formula & space group & method & remark & result & experimental value \\
\hline
trigonal NaU(SO$_4$)$_2$·H$_2$O & P3$_2$21 & r²SCAN+U & - & convex hull distance ΔE$_{hull}$ 14 meV atom⁻¹; calculated density 4.21 g/cm^3 & - \\
cubic rubidium lead neptunium oxide Rb$_4$PbNp$_3$O$_{12}$ & Im$\bar{3}$m & r2SCAN meta-GGA & - & convex hull distance ΔE$_{hull}$ 0.0 meV atom⁻¹; cohesion energy 5.31 eV/atom; calculated density 7.26 g/cm^3; heat of formation with spin-orbit effects included -2.680 eV/atom & - \\
trigonal cesium lead magnesium chloride CsPbMgCl$_6$ & P312 & r²SCAN+rVV10 & - & convex hull distance ΔE$_{hull}$ 106 meV atom⁻¹; cohesion energy 3.23 eV/atom; calculated density 3.16 g/cm^3; heat of formation with spin-orbit effects included -1.695 eV/atom & - \\
MnPO4 & C2/c & r²SCAN+U & - & convex hull distance ΔE$_{hull}$ 37 meV atom⁻¹; calculated density 3.58 g/cm^3 & MnPO4 (purpurite, Pnma): density 3.4 g/cm³ \\
rhombohedral strontium zinc chromium oxide SrZnCr$_2$O$_8$ & R$\bar{3}$ & r2SCAN meta-GGA & - & convex hull distance ΔE$_{hull}$ 55 meV atom⁻¹; cohesion energy 4.86 eV/atom; calculated density 4.28 g/cm^3 & - \\
NaTlCa2Cl6 & R3 & r²SCAN+rVV10 & - & convex hull distance ΔE$_{hull}$ 33 meV atom⁻¹; cohesion energy 3.91 eV/atom; calculated density 3.10 g/cm^3; heat of formation with spin-orbit effects included -2.317 eV/atom & - \\
ZnMnCl6 & P-31m & r²SCAN+U+rVV10 & - & convex hull distance ΔE$_{hull}$ 70 meV atom⁻¹; calculated density 2.94 g/cm^3 & - \\
PbO2 & C2/m & r2SCAN meta-GGA & - & convex hull distance ΔE$_{hull}$ 45 meV atom⁻¹; cohesion energy 3.75 eV/atom; calculated density 9.01 g/cm^3; heat of formation with spin-orbit effects included -0.834 eV/atom & PbO2 (P42/mnm): cohesive energy 970.7 kJ/mol (298.15 K, atomisation enthalpy at 298 K); PbO2 (plattnerite, P42/mnm): density 9.42 g/cm³ (natural mineral); PbO2 (tetragonal, P42/mnm): formation enthalpy -276.6 kJ/mol (293 K) \\
triclinic C$_{11}$H$_{19}$NO$_4$ & P1 & r²SCAN+rVV10 & - & convex hull distance ΔE$_{hull}$ 112 meV atom⁻¹; cohesion energy 4.53 eV/atom; calculated density 1.33 g/cm^3 & - \\
MgCdSeS & P3m1 & r²SCAN+rVV10 & - & convex hull distance ΔE$_{hull}$ 79 meV atom⁻¹; cohesion energy 3.37 eV/atom; calculated density 4.04 g/cm^3 & - \\
C16H12CoO6 & P21/c & r²SCAN+rVV10 & - & convex hull distance ΔE$_{hull}$ 219 meV atom⁻¹; cohesion energy 5.29 eV/atom; calculated density 1.81 g/cm^3 & - \\
monoclinic Br$_3$O$_2$Sr$_2$ & C2/m & r²SCAN+rVV10 & - & convex hull distance ΔE$_{hull}$ 55 meV atom⁻¹; cohesion energy 4.00 eV/atom; calculated density 4.00 g/cm^3 & - \\
YCuO3 & Pnma & r2SCAN meta-GGA & - & convex hull distance ΔE$_{hull}$ 31 meV atom⁻¹; cohesion energy 5.58 eV/atom; calculated density 5.92 g/cm^3 & - \\
C10H8CdClN3S & P-1, No. 2 & r²SCAN+rVV10 & - & convex hull distance ΔE$_{hull}$ 213 meV atom⁻¹; cohesion energy 4.94 eV/atom; calculated density 2.10 g/cm^3 & - \\
trigonal silver cobalt indium fluoride AgCoInF$_6$ & P$\bar{3}$1c & r²SCAN+U & - & convex hull distance ΔE$_{hull}$ 43 meV atom⁻¹; calculated density 4.97 g/cm^3 & - \\
monoclinic yttrium vanadium oxide Y$_5$V$_2$O$_{12}$ & C2/m & r²SCAN+U & - & convex hull distance ΔE$_{hull}$ 11 meV atom⁻¹; calculated density 5.09 g/cm^3 & - \\
monoclinic scandium niobium oxide ScNb$_2$O$_6$ & P2$_1$/c & r2SCAN meta-GGA & - & convex hull distance ΔE$_{hull}$ 46 meV atom⁻¹; cohesion energy 6.90 eV/atom; calculated density 5.08 g/cm^3 & - \\
triclinic C$_{18}$H$_{32}$CuN$_2$O$_{16}$ & P$\bar{1}$ & r²SCAN+rVV10 & - & convex hull distance ΔE$_{hull}$ 119 meV atom⁻¹; cohesion energy 4.59 eV/atom; calculated density 1.72 g/cm^3 & - \\
Y3In3HfSe8 & R-3m & r²SCAN+rVV10 & - & convex hull distance ΔE$_{hull}$ 38 meV atom⁻¹; cohesion energy 4.78 eV/atom; calculated density 5.47 g/cm^3; heat of formation with spin-orbit effects included -1.494 eV/atom & - \\
Cs3La2NpTe6 & C2/m & r²SCAN+rVV10 & - & convex hull distance ΔE$_{hull}$ 0.0 meV atom⁻¹; cohesion energy 4.21 eV/atom; calculated density 5.50 g/cm^3 & - \\
monoclinic AuCsPSSe$_2$ & C2/m & r²SCAN+rVV10 & - & convex hull distance ΔE$_{hull}$ 0.0 meV atom⁻¹; cohesion energy 3.41 eV/atom; calculated density 5.27 g/cm^3; heat of formation with spin-orbit effects included -0.630 eV/atom & - \\
orthorhombic samarium uranium oxide Sm$_2$UO$_6$ & Immm & r2SCAN meta-GGA & 4f levels left out & convex hull distance ΔE$_{hull}$ 0.0 meV atom⁻¹; calculated density 8.91 g/cm^3 & - \\
ScTaNi2Sn2 & R3m & r2SCAN meta-GGA & - & convex hull distance ΔE$_{hull}$ 0.0 meV atom⁻¹; cohesion energy 5.18 eV/atom; calculated density 8.84 g/cm^3; heat of formation with spin-orbit effects included -0.545 eV/atom & - \\
triclinic C$_{16}$H$_{12}$Cl$_2$CoN$_8$ & P$\bar{1}$ & r²SCAN+rVV10 & - & convex hull distance ΔE$_{hull}$ 307 meV atom⁻¹; cohesion energy 5.03 eV/atom; calculated density 1.73 g/cm^3 & - \\